Calculated properties

| formula | space group | method | remark | result |
|---|---|---|---|---|
| NaO8PmS2 | No. 11 | r2SCAN shifted to the HSE06 gap | 4f levels left out | photon energy at which the direct absorption coefficient reaches 1 μm⁻¹ 7.30 eV; calculated onset energy in excess of the band gap E_g 0.13 eV; photon energy at which the direct absorption coefficient reaches 10 μm⁻¹ 7.97 eV; absorption coefficient at 589 nm from direct transitions 0.00 per μm; ideal solar cell efficiency η (thickness L = 0.5 μm, direct absorption) 0.0 % |
| AgCaF4Na | No. 74 | r2SCAN shifted to the HSE06 gap | - | photon energy at which the direct absorption coefficient reaches 1 μm⁻¹ 5.14 eV; calculated onset energy in excess of the band gap E_g 0.67 eV; photon energy at which the direct absorption coefficient reaches 10 μm⁻¹ 7.34 eV; absorption coefficient at 589 nm from direct transitions 0.00 per μm; ideal solar cell efficiency η (thickness L = 0.5 μm, direct absorption) 0.0 % |
| Cl3Li7O2 | No. 139 | r2SCAN shifted to the HSE06 gap | - | photon energy at which the direct absorption coefficient reaches 1 μm⁻¹ 6.86 eV; calculated onset energy in excess of the band gap E_g 0.28 eV; photon energy at which the direct absorption coefficient reaches 10 μm⁻¹ 7.14 eV; absorption coefficient at 589 nm from direct transitions 0.00 per μm; ideal solar cell efficiency η (thickness L = 0.5 μm, direct absorption) 0.0 % |
| Cl6LiPdRb | No. 149 | r2SCAN+rVV10 shifted to the HSE06 gap | - | photon energy at which the direct absorption coefficient reaches 1 μm⁻¹ 2.86 eV; calculated onset energy in excess of the band gap E_g 0.04 eV; photon energy at which the direct absorption coefficient reaches 10 μm⁻¹ 2.96 eV; absorption coefficient at 589 nm from direct transitions 0.00 per μm; ideal solar cell efficiency η (thickness L = 0.5 μm, direct absorption) 6.2 % |
| F4MgMn | No. 8 | r2SCAN+U shifted to the HSE06 gap | - | photon energy at which the direct absorption coefficient reaches 1 μm⁻¹ 7.16 eV; calculated onset energy in excess of the band gap E_g 1.31 eV; photon energy at which the direct absorption coefficient reaches 10 μm⁻¹ 7.97 eV; absorption coefficient at 589 nm from direct transitions 0.00 per μm; ideal solar cell efficiency η (thickness L = 0.5 μm, direct absorption) 0.0 % |
| Rb3Ca2HgF9 | P-3m1 | r2SCAN shifted to the HSE06 gap | - | photon energy at which the direct absorption coefficient reaches 1 μm⁻¹ 7.01 eV; calculated onset energy in excess of the band gap E_g 1.31 eV; photon energy at which the direct absorption coefficient reaches 10 μm⁻¹ 7.17 eV; absorption coefficient at 589 nm from direct transitions 0.00 per μm; ideal solar cell efficiency η (thickness L = 0.5 μm, direct absorption) 0.0 % |
| CH4MoN2O4 | No. 13 | r2SCAN+rVV10 shifted to the HSE06 gap | - | photon energy at which the direct absorption coefficient reaches 1 μm⁻¹ 4.42 eV; calculated onset energy in excess of the band gap E_g 0.18 eV; photon energy at which the direct absorption coefficient reaches 10 μm⁻¹ 5.07 eV; absorption coefficient at 589 nm from direct transitions 0.00 per μm; ideal solar cell efficiency η (thickness L = 0.5 μm, direct absorption) 0.0 % |
| BaCrO4 | Cmcm | r2SCAN shifted to the HSE06 gap | - | photon energy at which the direct absorption coefficient reaches 1 μm⁻¹ 4.17 eV; calculated onset energy in excess of the band gap E_g 0.10 eV; photon energy at which the direct absorption coefficient reaches 10 μm⁻¹ 4.45 eV; absorption coefficient at 589 nm from direct transitions 0.00 per μm; ideal solar cell efficiency η (thickness L = 0.5 μm, direct absorption) 0.0 % |
| AgAs3H2O9 | No. 2 | r2SCAN shifted to the HSE06 gap | - | photon energy at which the direct absorption coefficient reaches 1 μm⁻¹ 3.31 eV; calculated onset energy in excess of the band gap E_g 0.56 eV; photon energy at which the direct absorption coefficient reaches 10 μm⁻¹ 5.52 eV; absorption coefficient at 589 nm from direct transitions 0.00 per μm; ideal solar cell efficiency η (thickness L = 0.5 μm, direct absorption) 2.7 % |
| BrF4Li | No. 15 | r2SCAN shifted to the HSE06 gap | - | photon energy at which the direct absorption coefficient reaches 1 μm⁻¹ 6.27 eV; calculated onset energy in excess of the band gap E_g 1.38 eV; photon energy at which the direct absorption coefficient reaches 10 μm⁻¹ 6.39 eV; absorption coefficient at 589 nm from direct transitions 0.00 per μm; ideal solar cell efficiency η (thickness L = 0.5 μm, direct absorption) 0.0 % |
| BLiO3Zn | No. 2 | r2SCAN shifted to the HSE06 gap | - | photon energy at which the direct absorption coefficient reaches 1 μm⁻¹ 6.11 eV; calculated onset energy in excess of the band gap E_g 0.57 eV; photon energy at which the direct absorption coefficient reaches 10 μm⁻¹ 7.11 eV; absorption coefficient at 589 nm from direct transitions 0.00 per μm; ideal solar cell efficiency η (thickness L = 0.5 μm, direct absorption) 0.0 % |
| Cl6CsVZn | No. 5 | r2SCAN+U+rVV10 shifted to the HSE06 gap | - | photon energy at which the direct absorption coefficient reaches 1 μm⁻¹ 3.13 eV; calculated onset energy in excess of the band gap E_g 0.11 eV; absorption coefficient at 589 nm from direct transitions 0.00 per μm; ideal solar cell efficiency η (thickness L = 0.5 μm, direct absorption) 1.0 % |